| compound | symmetry | theory | remark | calculated E_gap [eV] |
|---|---|---|---|---|
| KIn4(PF6)4Br | I4 | DD-RSH-CAM with spin-orbit coupling | - | 6.66 |
| Sr39NdCu15HgO64 | No. 1 | r2SCAN+U | 4f levels left out | 0.25 |
| ZnHfN2 | No. 156 | HSE06 | - | 3.37 |
| Pd3Au2Cd | Cmmm | r2SCAN | - | 0.00 |